First-principles data

formula	symmetry	functional	formation energy [eV per atom]
ZrAuAl	F-43m	r2SCAN meta-GGA	-0.66